Calculated properties

| compound | space group | case | theory | work of adhesion to the MgO(001) surface from r2SCAN with the rVV10 van der Waals correction [J/m²] | ratio of work of adhesion to work of cohesion for the interface with MgO(001) (DFT, r2SCAN+rVV10) | r2SCAN+rVV10 interface energy with MgO(001) [J/m²] |
|---|---|---|---|---|---|---|
| AlLa3Ge | Fmmm, No. 69 | partner: MgO(001), face: (1 1 5) | r²SCAN+rVV10 | 0.60 | 0.28 | 1.73 |